Calculated properties

- Ta5Mo4Pt (P4/mmm), (101) surface, 9.5 Å film: optB88-vdW (remark: doubtful: it includes the strain energy of another functional's geometry) specific surface energy 3.17 J m-2
- Sc6Ga2N (Fm-3m), (111) surface, 20.1 Å film: GGA-PBEsol specific surface energy 1.43 J m-2
- La2Cu3Si (10-10) (P63/mmc), d_slab = 4.8 Å: r2SCAN+rVV10 specific surface energy 1.20 J m-2
- Mg2Ti3O8 (101) (P-1): r²SCAN specific surface energy 1.03 J m-2
- Zr2TaC2 (11-1) (C2/c): r²SCAN specific surface energy 2.36 J m-2
- MoNi8 (411) (I4/mmm): r²SCAN specific surface energy 2.54 J m-2
- half-Heusler LuNiBi (F-43m), (210) surface, no spin: r²SCAN specific surface energy 1.35 J m-2
- Sr2MgHgSn2 (10-12) (P3m1): r2SCAN+rVV10 specific surface energy 0.83 J m-2
- Pd3Zn2O8 (C2/m), (110) surface, 10.0 Å film: rev-vdW-DF2 (remark: doubtful: it includes the strain energy of another functional's geometry) specific surface energy 1.39 J m-2
- Ti3Mo3B4 (100) (Amm2): r²SCAN specific surface energy 3.49 J m-2
- CsTlZn2Sb2 (P-3m1), (11-20) surface, 11.3 Å film: r²SCAN specific surface energy 0.37 J m-2
- Sc3C (R-3m), (10-11) surface, ending in half a plane of Sc over Sc and C: r²SCAN specific surface energy 1.40 J m-2